DFT results

According to vdW-DF3-opt2, rhombohedral DySiO in R-3m, rhombohedral has a cell volume V (hexagonal axes, 18 atoms) of 306.5 Å³ and a volume per atom of 17.03 Å³. According to PBEsol, orthorhombic Hf3SrBa2O9 in Cmmm, orthorhombic has a cell volume V of 422.5 Å³ and a number of formula units Z of 2. At the GFN1-xTB (tight binding) level, monoclinic B4SbAsP2 in Pm, monoclinic shows a cell volume V of 212.9 Å³ and a number of formula units Z of 2. According to PBEsol, fcc copper has a cell volume V (4 atoms) of 45.03 Å³ and a volume per atom of 11.26 Å³.